## Y5Tl3 (P6_3/mcm)
r2SCAN+rVV10 results
unit cell volume (16 atoms): 462.1 Å³

## Ba2YO3F (P4/nmm)
DFT (PBEsol) results
unit cell volume (14 atoms): 254.3 Å³
volume per atom: 18.16 Å³

## LiNaO (P4/nmm)
DFT-LDA results
unit cell volume (6 atoms): 69.20 Å³
volume per atom: 11.53 Å³

## Ag2HfMoO6 (R-3)
DFT (PBEsol) results
unit cell volume (hexagonal axes): 358.5 Å³
number of formula units Z: 3
volume per atom: 11.95 Å³